Computed values

At the r2SCAN+U level, Mg3Ni3MnO8 (R-3m, #166) (600 K) shows a κL,a of 5.8 W/(m·K), a b-axis lattice thermal conductivity of 5.8 W/(m·K) and a c-axis phonon thermal conductivity kph of 7.1 W/(m·K).
At the r2SCAN+U+rVV10 level, Ag2MnCl4 (I-42m, #121) shows an electron band mass of 0.41 m_e.
According to r2SCAN with HSE06 band edges, the Mg_{Zn} defect in MgZn2O3 (Imm2, #44) (Δμ at the growth limit of lowest defect ΔHf) has a midgap formation energy of 0.17 eV.
According to r2SCAN+rVV10, Co2Ge3Te3 (R-3, #148) has a ΔEf of -0.1 eV/atom.
According to DFT-r2SCAN, AgCdVSO3 (P1) (on the lattice of AgZnVSO3) has a frequency of the lowest Γ-point optical mode (negative values denote imaginary frequencies) of 48.74 cm-1.
According to DFT-r2SCAN, Ta4CoB (P4/mcc, #124) has a density of states at the Fermi level with spin-orbit coupling of 0.61 per eV per atom and a binding energy per atom relative to free atoms (SOC included) of 7.16 eV/atom.
According to DFT-HSE06, the (100) surface of KHI2 (I4/mcm) (11.8 Å film) has a theoretical minimum direct band gap of 4.800 eV.
At the r2SCAN+U level, LiBiCoF6 (P-31c) shows a magnetic moment of 0.0 μB per atom.
According to DFT-HSE06, K2NaEuCl6 (R-3m, #166) has a theoretical band-gap energy of 2.6 eV.
At the r2SCAN+rVV10 level, CoMnSe2 (P-4m2, #115) shows a monolayer work function of 5.05 eV, a monolayer total magnetic moment of 2 μB per formula unit, an out-of-plane distance between a layer's outermost nuclei of 2.82 angstrom, a layer strain upon isolation from the bulk of -0.8 %, a center-to-center distance between adjacent layers in the bulk of 5.29 angstrom and a min. interlayer contact length of 3.82 angstrom.
According to r2SCAN+rVV10, C5H10Cl4N3O2P3 (P-1, #2) has an electron effective mass at 15° from c* of 2.7 m_e and a me* along a of 4.4 m_e.
At the B3LYP level, K4Ge(P2S6)2 (C2/c) (on the r2SCAN+rVV10 structure) (remark: it relaxed far from the starting structure) shows a theoretical smallest direct band-gap energy Eg,dir of 3.50 eV.
At the DFT-HSE06 level, RbNa2MnBr6 (P1, #1) shows a theoretical band-gap energy of 1.1 eV.
According to r2SCAN+rVV10 with HSE06 band edges, the Al_{Ge} defect in chalcopyrite MgGeSb2 (Δμ at the growth limit of lowest defect ΔHf) has a formation energy at the VBM for charge state 0 of 0.40 eV and a formation energy at the VBM for charge state -1 of 0.42 eV.
At the DFT-r2SCAN level, a free-standing 2D crystal of GeBi2S4 (R-3m, #166) (1L nanosheet) (remark: doubtful: it includes the strain energy of another functional's geometry) shows a ΔEf of -0.3 eV/atom.
According to DFT-r2SCAN, Li2EuSiS4 (I-42m, #121) has a formation energy relative to the convex hull of 0.0 meV per atom, a cohesive energy (E_coh) of 4.28 eV/atom and a density of 3.34 g cm⁻³.
According to DFT-PBEsol, ZnInPO (Pmc2_1, #26) (-1.5% uniaxial strain parallel to [100]) has a volume of 18 Å^3/atom.
At the DFT-r2SCAN level, Ca8PtN4 (F-43m, #216) shows a formation energy relative to the convex hull of 88 meV per atom, a cohesive energy (E_coh) of 4.04 eV/atom, a density of 3.24 g cm⁻³ and a spin-orbit-corrected formation energy per atom of -0.828 eV/atom.
According to r2SCAN+U, Sr3ZrV2O9 (C2, #5) has an energy separation to the next valence band of the same spin of 0.00 eV.
At the DFT-r2SCAN level, VCo3Se4 (P-43m) shows a density of states N(E) averaged over approximately EF ± 0.2 eV of 0.630 states/eV per atom.
According to DFT-r2SCAN, TaPt (P4/nmm, #129) (remark: without LO-TO splitting) has a highest optical phonon frequency at Γ of 183 cm-1.
At the DFT-r2SCAN level, Zr4AuC2 (Cmcm, #63) shows a K0 of 169 GPa.
At the r2SCAN with spin–orbit coupling level, Fe2CoNi8 (C2/m) shows an orbital moment μL of Co for b-axis magnetisation of 0.079 μB.
At the HSE06 with spin–orbit coupling level, free holes in Y2OS2 (P2_1/c, #14) shows an absolute Seebeck coefficient S(T = 900 K) at doping level N = 1e+18 cm⁻³ of 727 μV/K, an absolute Seebeck coefficient S(T = 900 K) at doping level N = 1e+19 cm⁻³ of 529 μV/K, an absolute Seebeck coefficient S(T = 900 K) at doping level N = 1e+20 cm⁻³ of 334 μV/K and an absolute Seebeck coefficient S(T = 900 K) at doping level N = 1e+21 cm⁻³ of 162 μV/K.
According to r2SCAN+rVV10, TiO2(110) [P4_2/mnm] grown on AgI(110) [F-43m] has a work of separation (WoS) of 0.42 J m-2, a shortest nearest-neighbour distance across the interface of 2.39 angstrom and a dipole potential step across the interface of -0.33 eV.
According to GLLB-SC, MgSiPAs (I2_12_12_1, #24) has an electron band mass of 0.36 m_e.
At the DFT-HSE06 level, Na3Sc2MoO6 (C2/m, #12) shows a largest sphere-integrated Mo moment magnitude of 1.73 μB.
At the HSE06 with spin–orbit coupling level, negative charge carriers (e⁻) in argyrodite Li6O(PO4)Br shows a peak thermoelectric power factor per relaxation time at room temperature of 3.0 ×10¹⁰ W/(m K² s), a peak thermoelectric power factor per relaxation time at 600 K of 8.4 ×10¹⁰ W/(m K² s) and a peak thermoelectric power factor per relaxation time at 900 K of 15 ×10¹⁰ W/(m K² s).
According to r2SCAN+U, Li3MnSbO6 (C2, #5) has a volume of 10 Å^3/atom.
At the DFT-r2SCAN level, Cu3MnSe4 (I-42m, #121) shows a 3d-projected local density of states at the Fermi level per eV per copper atom of 0.58, a 3d-projected local density of states at the Fermi level per eV per manganese atom of 0.50 and a 4p-projected local density of states at the Fermi level per eV per selenium atom of 0.74.
According to r2SCAN+rVV10, Cs3Ag2I7 (I4/mmm, #139) has an imaginary part of the interband dielectric function at 0.5 eV of 4.6, an imaginary part of the interband dielectric function at 0.75 eV of 5.6, an imaginary part of the interband dielectric function at 1 eV of 9.1, an imaginary part of the interband dielectric function at 1.25 eV of 4.6, an imaginary part of the interband dielectric function at 1.5 eV of 3.0 and an imaginary part of the interband dielectric function at 2 eV of 1.3.
At the DFT-r2SCAN level, Y2In2GaN5 (R-3m) (-1.5% biaxial strain in the (10-10) plane) shows a theoretical minimum direct band gap of 1.897 eV.